When IrCuAl4 in I422 is calculated with DFT (PBEsol), the volume of the conventional unit cell is 180.0 Å³ and the number of atoms in the cell is 12.